Formula & Symmetry & Functional & Theoretical band gap [eV] \\
\hline
orthorhombic Ca$_3$In$_2$N$_4$ & Pnnm & G0W0 with spin-orbit coupling & 1.7 \\